Q: What does r²SCAN+rVV10 give for CsEu2Cl6 in P-31m?
A: The spontaneous magnetization is 0.46 T and the spin polarization of the density of states at the Fermi level is 100 %.

Q: What does DFT (r2SCAN) give for BaCuPuS3 in Cmcm?
A: The average Bader volume of Ba is 26.4 Å^3, the average Bader volume of Cu is 13.6 Å^3, the average Bader volume of Pu is 19.9 Å^3 and the average Bader volume of S is 28.1 Å^3.

Task: estimate the DFT (r2SCAN) result for Ca3F7 in C2/m (remark: without LO-TO splitting).
Answer: highest phonon wavenumber at q = 0 (without LO–TO splitting) 406 1/cm

Task: estimate the DFT (r2SCAN) result for Y4IrPd3 in P4/mmm.
Answer: resistivity × MFP, worst axis 14.0 ×10⁻¹⁶ Ω m²

Q: What does DFT-PBEsol give for Zr3AgZn2 in P4/mmm?
A: The lowest optical phonon frequency at Γ (imaginary shown as negative) is 77.83 1/cm.

Q: What does DFT (r2SCAN) give for the (01-12) surface of Zr5Sn2C3 in R-3m (Sn termination above Zr, Zr, C and ZrC)?
A: The surface energy is 1.7 J m⁻².

Q: What does DD-RSH-CAM with spin-orbit coupling give for Cu2O in Pn-3m?
A: The calculated Eg is 2.2 eV.
Experiment gives it a band gap of 2.1 eV (cuprite).

Q: What does r²SCAN + SOC give for Zr2Mn3Ir in R-3m?
A: The orbital magnetic moment of manganese with spins along [4 −4 1] is 0.022 μ_B.

Task: estimate the DFT (r2SCAN) result for K2HfCl2F4 in C2/m.
Answer: ΔE_hull 44 meV atom⁻¹, cohesive energy per atom 4.79 eV per atom, mass per unit volume 3.64 g/cm^3 and E_form (SOC) -3.213 eV per atom

Task: estimate the r²SCAN+U result for CuCoCrO4 in P4_122.
Answer: ΔE_hull 57 meV atom⁻¹ and mass per unit volume 5.52 g/cm^3

Task: estimate the r²SCAN+rVV10 result for Cu5(NH3)4(CN)6 in P2_1/c.
Answer: single-crystal elastic constant C44 8.3 GPa, single-crystal elastic constant C55 18.5 GPa, single-crystal elastic constant C66 5.3 GPa, single-crystal elastic constant C15 7.1 GPa, single-crystal elastic constant C25 29.3 GPa and single-crystal elastic constant C35 12.6 GPa

Q: What does DFT-PBEsol give for Na5AsO4Te in P4/nmm?
A: The cell volume per atom is 20 Å3/atom.

Q: What does r²SCAN+U give for HgPuO4 in P2_1/c?
A: The occupation n_5d per Hg atom is 9.7, the VBM-referenced center of mass of the occupied Hg 5d partial DOS is -5.27 eV, the occupation n_6d per Pu atom is 1.6, the VBM-referenced center of mass of the occupied Pu 6d partial DOS is -3.59 eV, the occupation n_5f per Pu atom is 4.8 and the VBM-referenced center of mass of the occupied Pu 5f partial DOS is -1.77 eV.

Task: estimate the DFT (r2SCAN) result for InGaWO6 in P-31c.
Answer: formation enthalpy -2.1 eV per atom

Task: estimate the DFT (r2SCAN) result for Li3Ra2TaN4 in C2/c.
Answer: ΔE_hull 11 meV atom⁻¹, cohesive energy per atom 4.41 eV per atom, mass per unit volume 7.26 g/cm^3 and E_form (SOC) -0.937 eV per atom

Q: What does DFT (r2SCAN) give for Rh2In5 in C2/m?
A: The resistivity × MFP, worst axis is 32.4 ×10⁻¹⁶ Ω m².

Q: What does DFT (r2SCAN) give for Co5Si3 in P63/mcm?
A: The CIE 1976 lightness is 74, the CIELAB red-green coordinate a* is 1, the CIELAB b* (+ yellow, − blue) is 5 and the CIE 1976 a,b chroma is 5.

Q: What does r²SCAN+rVV10 give for AgBi2Te4 in P1?
A: The formation enthalpy is -0.2 eV per atom.

Task: estimate the DFT (r2SCAN) result for MgPdPtIn in F-43m (remark: metallic, and in good metals electrons carry most of the heat).
Answer: bulk/shear modulus ratio 4.66, longitudinal wave speed cL 4.00 km s⁻¹, transverse wave speed cT 1.64 km s⁻¹, average speed of sound 1.85 km s⁻¹, Debye temperature (ΘD) 216 K and minimum phonon thermal conductivity 0.62 W m-1 K-1

Q: What does r²SCAN+U give for CrTcF6 in C2/m?
A: The cell volume per atom is 13 Å3/atom.

Q: What does DFT (r2SCAN) give for La3Ag2Ga3 in Cmcm?
A: The unscreened Drude ħω_p is 2.51 eV, the minimum Drude plasma frequency over polarization directions is 2.04 eV, the lowest plasmon energy is 12.30 eV, the localised surface plasmon Q factor (−ε1/ε2) for 633 nm light is 0.07, the solar absorptivity of the opaque material is 44 % and the T_vis of a 10 nm film is 27 %.

Task: estimate the HSE06 + SOC result for the interface of InP with In0.75Al0.125Ga0.125As, (001) orientation, at the in-plane lattice constant of InP.
Answer: electron barrier from InP into In0.75Al0.125Ga0.125As -0.296 eV, hole barrier from InP into In0.75Al0.125Ga0.125As -0.444 eV, calculated Eg(InP) 1.384 eV and calculated Eg(In0.75Al0.125Ga0.125As) 0.644 eV

Task: estimate the r²SCAN + SOC result for p-type transport in Cu2In2Se3S in C2 (remark: The undoped crystal's own electrons and holes change the coefficient by 10 μV/K or more up to 10¹⁸ per cm³ at 300 K, up to 10¹⁹ at 600 K and up to 10²⁰ at 900 K, and the second set's often at heavier doping and lower temperature too. Those values, of which some even have their sign reversed, hang on the gap, and on giving electrons and holes the same relaxation time. r2SCAN usually makes a gap too narrow. HSE06 gives these bands a gap of 0.85 eV).
Answer: thermopower at 600 K for a doping level of 1e+18 cm⁻³ -87 uV/K, thermopower at 600 K for a doping level of 1e+19 cm⁻³ 133 uV/K, thermopower at 600 K for a doping level of 1e+20 cm⁻³ 287 uV/K and thermopower at 600 K for a doping level of 1e+21 cm⁻³ 127 uV/K

Q: What does DFT (r2SCAN) give for La2AgMnSe5 in Cmcm?
A: The zz component of the Ag electric-field-gradient tensor in its principal axis system is 4.37 ×10²¹ V/m², the asymmetry parameter of the electric field gradient at Ag is 0.09, the zz component of the La electric-field-gradient tensor in its principal axis system is 4.61 ×10²¹ V/m², the asymmetry parameter of the electric field gradient at La is 0.67, the modulus of the lanthanum nuclear quadrupole coupling e²Qq/h is 23.0 MHz and the highest-frequency La NQR line is 4.69 MHz.

Q: What does PBEsol+D3 give for InAlB2N4 in Pmm2?
A: The hole effective mass (harmonic mean over directions) is 1.068 mₑ.

Task: estimate the r²SCAN+rVV10 result for Pm-3m RbCaF3(100) on Pnna GeAsSe(001).
Answer: work of separation 0.278 J m⁻², minimum atom–atom distance between film and substrate 2.99 angstrom and interfacial dipole energy -0.407 eV

Task: estimate the DFT (r2SCAN) result for Y2PdCu in P4/mmm.
Answer: density of states at the Fermi level 0.69 per eV per atom

Task: estimate the DFT (r2SCAN) result for AgRuO4 in I-4.
Answer: bulk/shear modulus ratio 1.91, longitudinal wave speed cL 2.27 km s⁻¹, transverse wave speed cT 1.26 km s⁻¹, average speed of sound 1.40 km s⁻¹, Debye temperature (ΘD) 165 K and minimum phonon thermal conductivity 0.42 W m-1 K-1

Q: What does DFT (r2SCAN) give for Ta2GaC MAX phase in P6_3/mmc?
A: The lowest optical phonon frequency at Γ (imaginary shown as negative) is 63.79 1/cm.

Q: What does DFT (r2SCAN) give for SrRh6Sn3Si in P-6m2?
A: The minimum rhodium–silicon bond distance d_min is 2.43 angstrom, the minimum rhodium–tin bond distance d_min is 2.65 angstrom and the minimum strontium–tin bond distance d_min is 3.22 angstrom.

Task: estimate the DFT (r2SCAN) result for Na2Tl2IrO6 in C2/m.
Answer: size of the spin moment per iridium atom with spin-orbit interaction included 0.44 μ_B and net spin moment μS from a spin-orbit calculation 0.87 μB per formula unit

Q: What does DFT (r2SCAN) give for the (112) surface of TaMn2B4 in Immm?
A: The surface energy is 2.4 J m⁻².